compound & symmetry & system & method & remark & result \\
\hline
Na3O(NO2) & No. 108 & - & r²SCAN & - & E_form -1.1 eV atom⁻¹ \\
ScMgCuAu & No. 216 & - & r²SCAN & - & Im ε_inter at ħω = 3 eV 8.0; Im ε_inter at ħω = 5 eV 7.3 \\
Zr2TiN3 & No. 139 & - & r²SCAN & - & real part of the dielectric constant at a wavelength of 633 nm -12; absorptive part ε_2 of the complex permittivity for 633 nm light 3.5 \\
BaIr4Ge6 & No. 42 & - & r²SCAN & - & n(Ba 5p) per atom summed over filled states 5.9; band center ε_5p − E_F of occupied Ba states -13.18 eV; n(Ir 5d) per atom summed over filled states 8.1; band center ε_5d − E_F of occupied Ir states -3.73 eV; n(Ge 4s) per atom summed over filled states 1.5; band center ε_4s − E_F of occupied Ge states -9.28 eV \\
tetragonal KMnF3 & No. 140 & - & HSE06 & - & calculated smallest valence-to-conduction band separation at the same k-point 5.30 eV \\
Mn4HgO5 & I4/m & no spin & AM05 & - & D(E) averaged from about 0.4 eV below to about 0.4 eV above E_F 1.700 states/eV per atom \\
Rh2Pt3Sn & No. 70 & - & r²SCAN & - & shortest Pt–Pt bond length 2.75 Å; NN Rh–Pt separation 2.77 Å; NN Rh–Sn separation 2.77 Å \\
Rb2BeO2 & No. 14 & - & r²SCAN & - & cell volume per atom 18 Å3/atom \\
Li7TaO6 & No. 146 & Li self-interstitial & r2SCAN with HSE06 band edges & further charges may be stable & ZPL energy for hole capture by the 0 charge state 4.68 eV; relaxation energy E_rel (hole capture, initial charge 0) 1.19 eV; mean phonon energy ħω for hole capture at q = 0 85 meV; lower bound on the HR factor for hole capture at charge 0 13.9; classical activation barrier to radiationless hole capture at a centre of charge 0 2.57 eV; PL peak position for radiative hole capture by the 0 charge state 3.49 eV \\
Hg4SnS4Te & No. 160 & - & PET-OMat-S (machine-learned potential) & - & frequency of the lowest Γ-point optical mode (negative values denote imaginary frequencies) -95.80 cm-1 \\
Hf5Si3B & No. 193 & - & PBEsol & - & magnetic moment 0.0 Bohr magnetons per atom \\
HgGaSbTe & No. 160 & - & r2SCAN+rVV10 & - & calculated density 6.88 g cm⁻³; cohesion energy 2.45 eV atom⁻¹ \\
SrCuIrO6 & C2 & - & HSE06 & - & optical permittivity ε_opt 6.13; refraction index 2.48; birefringence magnitude 0.770; sub-bandgap reflectance 0.180; electronic polarizability 18.4 Å³ per formula unit \\
K2GeSeS2 & No. 2 & - & r2SCAN+rVV10 & - & mean Bader charge on potassium atoms 0.83 e; mean Bader charge on germanium atoms 1.31 e; mean Bader charge on selenium atoms -0.96 e; mean Bader charge on sulfur atoms -1.00 e \\
V2Au & No. 12 & - & WC & - & cell volume per atom 14 Å3/atom \\
LaNbRu & No. 129 & - & r²SCAN & - & zz component of the La electric-field-gradient tensor in its principal axis system 1.80 ×10²¹ V/m²; La-site field-gradient asymmetry parameter 0.00; La NQCC (absolute value) 8.94 MHz; highest nuclear quadrupole resonance frequency of lanthanum 1.92 MHz; zz component of the Nb electric-field-gradient tensor in its principal axis system 7.37 ×10²¹ V/m²; Nb-site field-gradient asymmetry parameter 0.00 \\